Computed values

## InAl3NSb3 (R3m)
PBEsol results
bulk modulus: 58 GPa

## SrIn2S4 (Cmcm)
r2SCAN results
nearest neighbours (In–S): 2.52 Å
nearest neighbours (Sr–S): 2.90 Å

## BaZn3ScGaO7 (P63mc)
r2SCAN results
remark: has imaginary modes
most imaginary phonon frequency: -61 cm-1
highest phonon frequency: 694 cm-1

## rutile VO2 (P42/mnm)
PET-OMat-S (machine-learned potential) results
remark: doubtful: it relaxed to a cell whose proportions differ from the given one's by over 8%
lowest optical phonon at the zone centre (negative if imaginary): 171.5 cm⁻¹

## Nb12Au3Al (Pmmm)
r2SCAN results
unscreened plasma energy of free electrons: 2.47 eV
least unscreened plasma energy over polarisations: 2.05 eV
lowest plasmon: 18.09 eV
plasmonic quality −ε1/ε2 at 633 nm: 0.26
sunlight absorbed by an opaque piece: 33 %
daylight through a 10 nm film: 15 %

## Ca3Au4Al4 (I-43m)
r2SCAN results
elastic constant (C11): 118 GPa
elastic constant (C12): 55.0 GPa
elastic constant (C44): 10.9 GPa

## FeCoSb6 (C2/m)
r2SCAN results
magnetic moment: 0.00 μB/atom

## Li2MgGeCl6 (R3)
r2SCAN results
electron mass (in the ab plane): 2.0 m_e
electron mass (along c): 1.3 m_e

## SrYBO4 (P21/m)
r2SCAN results
hole mass (along b): 0.89 m_e
hole mass (at 22° from [101]): 7.2 m_e
hole mass (at 4° from [10−1]): 22 m_e

## Pm-3m HoHg(110) on C2/c LaNbO4(010)
r²SCAN+rVV10 results
shortest distance across: 2.14 Å
interface dipole: 0.58 eV

## Lu2TiO5 (C2/c)
r2SCAN results
energy above hull: 65 meV/atom
cohesive energy: 7.08 eV/atom
density: 7.91 g/cm³

## cubic InP(110) grown on cubic CuI(110)
r²SCAN+rVV10 with HSE06 band edges results
remark: not checked against measurements
valence offset (film less substrate): -0.17 eV
conduction offset (film less substrate): -1.35 eV